Calculated properties

Q: What does DFT-PBEsol give for WP in P-6m2?
A: The unit cell volume (Z = 1) is 28.55 Å³.

Task: estimate the DFT-r2SCAN result for the nickel iron sulfide NiFe₂S₄ in Imma.
Answer: unit cell volume (28 atoms) 471.8 Å³ and volume per atom 16.85 Å³

Task: estimate the DFT-r2SCAN result for ThAgPO in P4/nmm.
Answer: unit cell volume 139.6 Å³, number of atoms in the cell 8 and volume per atom 17.45 Å³

Task: estimate the DFT-HSE06 result for LiGdGeSiN₄ in I4̄.
Answer: unit cell volume 184.2 Å³, number of atoms in the cell 16 and volume per atom 11.51 Å³

Q: What does DFT-r2SCAN give for the thorium osmium silicide ThOs₂Si₂ in I4/mmm?
A: The unit cell volume is 174.2 Å³ and the number of formula units Z is 2.

Q: What does r2SCAN+U+rVV10 give for 2H-AgCoO2 in P63/mmc?
A: The unit cell volume (8 atoms) is 86.32 Å³.

Task: estimate the DFT-r2SCAN result for Sr6CaMg5 in Cmmm.
Answer: unit cell volume (Z = 2) 932.9 Å³

Q: What does DFT-PBEsol give for Co₄PdPt₃ intermetallic in Cm?
A: The unit cell volume (Z = 2) is 206.0 Å³.

Q: What does PET-MAD-S 1.6 (machine-learned potential) give for the lanthanum zinc silicide LaZn₂Si₂ in Imm2?
A: The unit cell volume (Z = 2) is 184.2 Å³.

Task: estimate the DFT-PBEsol result for CsPbI3 in Pm-3m.
Answer: unit cell volume (Z = 1) 242.5 Å³ and volume per atom 48.51 Å³

Q: What does AM05 give for MgScSn₂ intermetallic in P4/mmm?
A: The unit cell volume is 89.66 Å³, the number of atoms in the cell is 4 and the volume per atom is 22.42 Å³.

Task: estimate the r2SCAN+rVV10 result for the silver ruthenium chloride Ag₃RuCl₆ in R3̄m.
Answer: unit cell volume (hexagonal axes) 746.1 Å³ and number of formula units Z 3

Q: What does DFT-r2SCAN give for Cu₂CdGeS₃Te in Cm?
A: The unit cell volume is 348.4 Å³, the number of formula units Z is 2 and the volume per atom is 21.78 Å³.

Q: What does DFT-r2SCAN give for Ti₃Rh₆Fe₂Ir intermetallic in C2/m (remark: doubtful)?
A: The unit cell volume is 335.9 Å³, the number of atoms in the cell is 24 and the volume per atom is 14.00 Å³.

Q: What does MACE-MPA-0 (machine-learned potential) give for the calcium zinc silicide Ca₂Zn₃Si in R3̄m?
A: The unit cell volume (hexagonal axes, 18 atoms) is 347.1 Å³.

Q: What does SevenNet-l3i5+D3(BJ) (machine-learned potential) give for Al₂S₂Te in C2/m?
A: The unit cell volume is 468.4 Å³ and the number of atoms in the cell is 20.

Task: estimate the r2SCAN+SOC result for ZrPt6Al in P4/mmm.
Answer: unit cell volume 123.8 Å³ and number of formula units Z 1

Task: estimate the r2SCAN+rVV10 result for DyB3O6 in C2/c.
Answer: unit cell volume 375.6 Å³ and number of formula units Z 4

Task: estimate the DFT-PBEsol result for the scandium nitride Sc₄N₃ in I4/mmm.
Answer: unit cell volume (Z = 2) 179.7 Å³ and volume per atom 12.84 Å³

Task: estimate the SevenNet-l3i5 (machine-learned potential) result for Ba2PdO2F2 in I4/mmm.
Answer: unit cell volume (14 atoms) 253.1 Å³

Task: estimate the PET-MAD-S 1.6 (machine-learned potential) result for BiF2Cl in Cmcm.
Answer: unit cell volume (Z = 4) 276.9 Å³

Q: What does DFT-r2SCAN give for YAgTeSe in Cmm2?
A: The unit cell volume (16 atoms) is 433.9 Å³.

Q: What does DFT-r2SCAN give for cubic perovskite PbMoO₃?
A: The unit cell volume is 63.94 Å³ and the number of atoms in the cell is 5.

Task: estimate the DFT-r2SCAN result for the sodium bismuth oxide NaBiO₂ in C2/c.
Answer: unit cell volume 248.2 Å³, number of atoms in the cell 16 and volume per atom 15.51 Å³